Simulation summary

[r2SCAN] hexagonal VCo3Ni3 in P63/m, #176 (remark: doubtful): unit-cell volume (Z = 2) = 151.9 Å³, volume per atom = 10.85 Å³